{"compound": "Bi(0001) on Pt2Si(101) (ThH2 structure)", "method": "r2SCAN+rVV10", "interfacial cleavage energy [J m⁻²]": 1.25, "work of adhesion (lesser of the work of separation and twice the metal surface energy) [J m⁻²]": 0.62, "contact angle [degrees]": 0, "interfacial distance [Å]": 2.12}
{"compound": "Al3 Pt2 Sr1", "space_group": "C2/m", "method": "r2SCAN", "plasma energy ħω_p [eV]": 3.85, "root-mean-square Fermi velocity [×10⁵ m/s]": 5.84, "product of resistivity and mean free path [×10⁻¹⁶ Ω m²]": 20.4, "min. plasma freq. [eV]": 2.38, "maximum plasma frequency [eV]": 5.18, "ρ0λ along the best axis [×10⁻¹⁶ Ω m²]": 11.9}
{"compound": "Ba2 Ca3 Sb4", "space_group": "P2₁/c", "method": "r2SCAN+rVV10", "enthalpy of formation [eV/atom]": -1.27}
{"compound": "Au3 Ga4 Ir1 La2", "space_group": "P-4m2", "method": "r2SCAN", "La 5d orbital occupancy per atom": 2.1, "occupied La 5d band centre relative to EF [eV]": -2.65, "La 4f orbital occupancy per atom": 0.2, "occupied La 4f band centre relative to EF [eV]": -1.97, "Ir 5d orbital occupancy per atom": 8.1, "occupied Ir 5d band centre relative to EF [eV]": -2.49}
{"compound": "junction between GaAs₀.₀₆₂₅P₀.₉₃₇₅ and In₀.₁₈₇₅Al₀.₁₂₅Ga₀.₆₈₇₅P on GaAs₀.₁₂₅P₀.₈₇₅(110)", "method": "HSE06+SOC", "ΔEc (In₀.₁₈₇₅Al₀.₁₂₅Ga₀.₆₈₇₅P relative to GaAs₀.₀₆₂₅P₀.₉₃₇₅) [eV]": -0.165, "ΔEv (GaAs₀.₀₆₂₅P₀.₉₃₇₅ relative to In₀.₁₈₇₅Al₀.₁₂₅Ga₀.₆₈₇₅P) [eV]": 0.018, "calculated band gap Eg of GaAs₀.₀₆₂₅P₀.₉₃₇₅ [eV]": 2.176, "calculated band gap Eg of In₀.₁₈₇₅Al₀.₁₂₅Ga₀.₆₈₇₅P [eV]": 2.028}
{"compound": "Ca1 O6 Ra2 Re1", "space_group": "Fm-3m", "method": "r2SCAN", "N(EF) including spin-orbit coupling [per eV per atom]": 0.30}
{"compound": "As1 Mn1 Se1", "space_group": "Pmn2₁", "method": "r2SCAN", "product of resistivity and electron mean free path along the least favourable axis [×10⁻¹⁶ Ω m²]": 40.8}
{"compound": "In3Ga4P6As", "space_group": "R3m", "system": "-3% biaxial strain in the (0001) plane", "method": "HSE06", "remark": "without LO-TO splitting", "ω_max(Γ) [cm^-1]": 398}
{"compound": "Y2Zn3Al", "space_group": "Fmmm", "method": "r2SCAN", "ε2 at 0.5 eV excluding the intraband (Drude) term": 59, "ε2 at 0.75 eV excluding the intraband (Drude) term": 27, "ε2 at 1 eV excluding the intraband (Drude) term": 14, "ε2 at 1.25 eV excluding the intraband (Drude) term": 25, "ε2 at 1.5 eV excluding the intraband (Drude) term": 18, "ε2 at 2 eV excluding the intraband (Drude) term": 11}
{"compound": "Hg1 Se1 Te4 Zn4", "space_group": "Cm", "system": "-0.75% biaxial strain in the (001) plane", "method": "PET-OMAD-S (machine-learned potential)", "remark": "without LO-TO splitting", "ω_max(Γ) [cm^-1]": 209}
{"compound": "Br6 Pb1 Rb1 Tl1", "space_group": "P312", "system": "-0.75% biaxial strain in the (11-20) plane", "method": "DD-r2SCANH", "calculated Eg (direct) [eV]": 3.595}
{"compound": "Cl1 La1 Se1", "space_group": "Pnma", "method": "HSE06", "calculated Eg^dir [eV]": 2.09, "calculated Eg (with SOC) [eV]": 2.01}
{"compound": "ordered Ba₀.₅Sr₀.₂₅Ca₀.₂₅", "space_group": "Imm2", "method": "optB88-vdW", "calculated bandgap [eV]": 0.00}
{"compound": "La1 N1 O2 Y2", "space_group": "P-3m1", "method": "HSE06", "calculated bandgap [eV]": 0.00}
{"compound": "CuAg2In2", "space_group": "C2/c", "method": "r2SCAN", "450 nm reflectance [%]": 78, "550 nm reflectance [%]": 80, "633 nm reflectance [%]": 80, "650 nm reflectance [%]": 80}
{"compound": "Ag1 Ga1 S4 Zn2", "space_group": "I-42m", "method": "TASK", "calculated min. direct gap minus Eg (TASK mGGA) [eV]": 0.00}
{"compound": "HfW", "space_group": "P4/nmm", "method": "PET-OMat-S (machine-learned potential)", "remark": "without LO-TO splitting", "ω_max(Γ) [cm^-1]": 190}
{"compound": "YFe", "space_group": "P63/mmc", "method": "r2SCAN+rVV10", "abs. cross section per particle volume (small sphere in water, 400–700 nm) [μm²/μm³]": 16, "abs. cross section per particle volume (small sphere in water, 700–1350 nm) [μm²/μm³]": 5.9}
{"compound": "Br2 Cs1 Mn2 Sb1", "space_group": "P222", "method": "r2SCAN+rVV10", "magnetization M [μ_B/atom]": 0.00}
{"compound": "Ag2 F7 Mg1 Sc1", "space_group": "Imm2", "method": "r2SCAN", "spontaneous polarization [μC cm⁻²]": 3.3, "upper limit of the energy barrier to polarisation reversal [meV/atom]": 0.3, "upper limit on the depth of the polar energy well [meV/atom]": 0.3, "ideal polarisation reversal field (upper limit) [MV/cm]": 1.6, "total-energy difference E(nonpolar reference) − E(polar) [meV/atom]": 0.3}
{"compound": "Hf1 K2 Sn1 Te4", "space_group": "P2/m", "method": "r2SCAN+rVV10", "enthalpy of formation [eV/atom]": -0.96}
{"compound": "Ag3 F6 Sr1", "space_group": "Cmmm", "method": "HSE06", "largest magnitude of the magnetisation integrated over one Ag-centred atomic sphere [Bohr magnetons]": 0.55, "largest magnitude of the magnetisation integrated over one F-centred atomic sphere [Bohr magnetons]": 0.10}
{"compound": "wurtz-stannite Cu₂CdSiSe₄", "method": "derived from AMSET without the carriers' screening of phonons (r2SCAN's bands fitted to HSE06's, with spin-orbit coupling), and from the phonons' Boltzmann equation (r2SCAN)", "p-type zT_max at 600 K with κ_lat extrapolated from 300 K": 0.339}
{"compound": "Co5Si3", "space_group": "P63/mcm", "system": "neutral Co vacancy (8-fold site), 32-atom cell", "method": "PBEsol", "DOS within ~0.4 eV of EF [states/eV per atom]": 0.931, "spin polarization around the Fermi energy [%]": -39.76, "cell spin magnetic moment [Bohr magnetons]": 10.29, "maximum local spin moment [Bohr magnetons]": 0.868}
{"compound": "NaHgIn", "space_group": "P-6m2", "method": "r2SCAN", "real relative permittivity (n² − k²) at 633 nm": -19, "imaginary dielectric function ε2(633 nm)": 38}
{"compound": "In2 Se5", "space_group": "C2/m", "method": "r2SCAN with independent particles and HSE06's gap, where absorption reaches 1 per μm", "remark": "by direct transitions alone, 0.36 eV above the indirect gap", "photon energy at which the absorption coefficient reaches 1 μm⁻¹ [eV]": 1.80}
{"compound": "Bi1 Ir4 La2 Sb3", "space_group": "P-4m2", "method": "r2SCAN", "absolute value of the nuclear quadrupole coupling constant of bismuth [MHz]": 292, "highest Bi NQR frequency [MHz]": 48.7}
{"compound": "In4 Ir2 La3", "space_group": "P-6", "method": "r2SCAN", "In 5s orbital occupancy per atom": 1.1, "occupied In 5s band centre relative to EF [eV]": -5.61, "In 5p orbital occupancy per atom": 2.0, "occupied In 5p band centre relative to EF [eV]": -2.34}
{"compound": "chalcopyrite ZGP", "method": "r2SCAN+rVV10", "max. principal κL (300 K, BTE, r2SCAN) [W m-1 K-1]": 44.24}
{"compound": "Na2AgAuF8", "space_group": "Fmmm", "method": "MS0", "remark": "doubtful", "electron effective mass [m_0]": 2.21}
{"compound": "Ag1 Cu1 Sn1", "space_group": "I4/mmm", "method": "PET-MAD-S 1.6 (machine-learned potential)", "atomic volume [Å^3/atom]": 18.4}
{"compound": "N6 Sc1 Ti5", "space_group": "C2/m", "method": "PET-MAD-S 1.6 (machine-learned potential)", "bulk modulus B0 [GPa]": 240}